Calculated properties

Formula & Symmetry & Theory & Heat of formation [eV atom⁻¹] & measured \\
\hline
zinc blende aluminum antimonide & - & DFT (PBE) & -0.18 & formation enthalpy = -12.44 kcal/mol (sphalerite, 298 K, extrapolated from 800 K with constant ΔCp, solid-electrolyte emf) \\
tetragonal InGa2P3 & #119 & DFT (PBEsol) & -0.32 & - \\